NiAlW2O8 [P1, No. 1]
functional: r2SCAN+U
calculated band gap: 1.41 eV

V3Mn4Ge [Pmmm, No. 47]
functional: r2SCAN meta-GGA
permittivity at 633 nm (ε1): 6.7
permittivity at 633 nm (ε2): 24

Co4Ag3 [R-3m, No. 166], using the Co4Cu3 cell parameters
functional: r2SCAN meta-GGA
net moment: 0.97 μB per atom

Nb4Mo8IrRh3 [Cm], -1.5% biaxial strain in the (001) plane
functional: SevenNet-0 (machine-learned potential)
energy relative to the unstrained cell: 9.523 meV/atom
mean in-plane stress, positive in tension: -6.444 GPa

YCu3Te3 [Pnnm, No. 58]
functional: r2SCAN meta-GGA
mean Bader charge (Y): 1.79 e
mean Bader charge (Cu): 0.15 e
mean Bader charge (Te): -0.75 e

Pt2Ni3Sn4 [P3m1, No. 156]
functional: HSE06 hybrid DFT
density of states within about 0.4 eV of the Fermi level: 0.325 states/eV per atom

MgNi2O4 [I41/a], at 300 K
functional: r2SCAN+U
median free path (heat carriers): 94 nm
median speed (heat carriers): 4.1 km/s
median lifetime (heat carriers): 20 ps

Cr2RhIr [I4/mmm]
functional: r2SCAN+SOC
orbital moments (spins along c, Cr): 0.005 μB
orbital moments (spins along a, Cr): 0.023 μB

Sr2Cu6Al3 [R-3c, No. 167]
functional: r2SCAN meta-GGA
interband ε2 (0.5 eV): 57
interband ε2 (0.75 eV): 56
interband ε2 (1 eV): 52
interband ε2 (1.25 eV): 42
interband ε2 (1.5 eV): 28
interband ε2 (2 eV): 18

Cs3K3Ba4Ta2O12 [Cm, No. 8]
functional: HSE06 hybrid DFT
calculated least direct gap: 4.16 eV

LuYGaSbO7 [C2/c, No. 15]
functional: r2SCAN meta-GGA
energy of formation: -2.82 eV per atom

Cs3Tl7Bi4 [C2/m]
functional: r2SCAN+rVV10, with independent particles
film's extinction coefficient k at 248 nm: 1.96
film's refractive index n at 248 nm: 1.01

Zr3MnFe8 [R3m, No. 160]
functional: r2SCAN meta-GGA
plasma frequency: 2.69 eV
rms Fermi velocity: 3.10 ×10⁵ m/s
resistivity times mean free path: 23.3 ×10⁻¹⁶ Ω m²
lowest plasma frequency: 2.59 eV
highest plasma frequency: 2.73 eV
resistivity times mean free path along best axis: 22.6 ×10⁻¹⁶ Ω m²

Cs2Au2SnS4 [Fddd, No. 70]
functional: r2SCAN+rVV10
field gradient Vzz (S): -13.4 ×10²¹ V/m²
field gradient's asymmetry (S): 0.59
quadrupole coupling size (S): 22.5 MHz
highest NQR line (S): 11.9 MHz

Hf23IrN12 [Pmm2, No. 25], without spin polarization
functional: r2SCAN meta-GGA
energy of formation: -1.28 eV per atom

Y5In [Cm, No. 8]
functional: r2SCAN meta-GGA
plasma frequency: 1.31 eV
rms Fermi velocity: 1.99 ×10⁵ m/s
resistivity times mean free path: 65.6 ×10⁻¹⁶ Ω m²
lowest plasma frequency: 0.78 eV
highest plasma frequency: 1.85 eV
resistivity times mean free path along best axis: 37.5 ×10⁻¹⁶ Ω m²

TiSnO4 [Cmmm], no spin
functional: r2SCAN+U+rVV10
density: 5.70 g/cm³

HfTi2Pd4As4 [Pm, No. 6]
functional: r2SCAN meta-GGA
electrons per atom (filled shells, As 4s): 1.6
band centre from the Fermi level (filled shells, As 4s): -12.10 eV
electrons per atom (filled shells, As 4p): 3.8
band centre from the Fermi level (filled shells, As 4p): -4.19 eV

Hf3Zr3CoSb2 [P-62m, No. 189]
functional: mBEEF
density of states within about 0.2 eV of the Fermi level: 0.748 states/eV per atom

C15H7F3N2OS [P-1, No. 2]
functional: r2SCAN+rVV10
volume: 11.4 Å³ per atom

Rh4AgGa5 [P4/mmm, No. 123]
functional: r2SCAN meta-GGA
resistivity times mean free path along worst axis: 19.8 ×10⁻¹⁶ Ω m²

Sr2TcO4 [I4/mmm, No. 139], at T = 600 K
functional: r2SCAN meta-GGA
lattice thermal conductivity: 3.0 W/(m K)
isotopically pure lattice thermal conductivity: 3.0 W/(m K)
lattice thermal conductivity in 100 nm grains: 2.5 W/(m K)
lattice thermal diffusivity: 1.1 mm²/s
isochoric heat capacity: 2.80 MJ/(m³ K)
heat capacity weighted anharmonic linewidth percent of frequency: 6.3

TlPtSbO6 [P312, No. 149]
functional: DFT (PBEsol)
volume: 12.6 Å³ per atom

CsLi2Sb [Amm2, No. 38]
functional: SevenNet-0 (machine-learned potential)
volume: 31.9 Å³ per atom

CoRu6Si (112) surface [P4/mmm, No. 123]
functional: r2SCAN meta-GGA
work function: 4.95 eV

CsCuZrSe3 [Cmcm, No. 63]
functional: r2SCAN meta-GGA
density: 5.36 g/cm³
energy above competing phases: -76 meV/atom
cohesive energy: 4.32 eV/atom

CuGa4AlTe8 [P-42m, No. 111], In-on-Ga substitution (InGa), 1 in every 8 substituted
functional: HSE06 hybrid DFT
calculated widest gap near the Fermi level: 1.000 eV
calculated gap between filled and empty levels: 1.000 eV

BaCuScTe2Se [Cmcm]
functional: r2SCAN+rVV10
distance to the next valence band: 0.08 eV

Ba3Ni2P4 [C2/m]
functional: r2SCAN meta-GGA
field gradient Vzz (Ni): 3.89 ×10²¹ V/m²
field gradient's asymmetry (Ni): 0.44
quadrupole coupling size (Ni): 15.2 MHz
highest NQR line (Ni): 7.86 MHz

Rb3CeNp2S6 [C2/m, No. 12]
functional: r2SCAN+rVV10 shifted to the HSE06 gap
refractive index at 589 nm (perpendicular to the ab plane): 2.22
refractive index at 589 nm (along b): 2.44
refractive index at 589 nm (along a): 3.12

C10H6Te2 [P-1, No. 2], -3.6% (001) biaxial strain, out-of-plane dimension fixed
functional: M06-HF
calculated smallest direct gap: 7.886 eV

TaRh3 [P63/mmc, No. 194]
functional: SevenNet-0 (machine-learned potential)
lowest optical phonon at the zone centre (negative if imaginary): 30.34 cm⁻¹